Simulation summary

Task: estimate the PET-OMat-S (machine-learned potential) result for W2Ta (space group I4/mmm).
Answer: unit-cell volume 100.7 Å³ and number of atoms in the cell 6